Formula & Symmetry & Theory & Result \\
\hline
LaAg2BiO2Se2 & P4mm & r²SCAN shifted to the HSE06 gap & static refractive index n(0) 2.90; clamped-ion dielectric permittivity ε(∞) 8.41; n at 589 nm 3.14; optical birefringence (λ → ∞) 0.081; birefringence at 589 nm 0.106; energy at which direct absorption first reaches 1 per micrometre 1.30 eV \\
Sr3GeTe4 & Pmn21 & r²SCAN+rVV10 & energy above the convex hull 57 meV per atom; cohesive energy 3.98 eV atom⁻¹; crystallographic density D$_{x}$ 4.92 g/cm^3; ΔE$_{f}$ with SOC -1.483 eV atom⁻¹ \\
C20H18 & P-1 & r²SCAN+rVV10 & nearest-neighbour C–H distance 1.08 Å; smallest carbon–carbon separation d$_{min}$ 1.34 Å \\
tin sesquioxide & No. 148 & r²SCAN+rVV10 & computed minimum vertical gap between the valence and conduction bands 2.95 eV; computed E$_{gap}$ with SO coupling 2.64 eV \\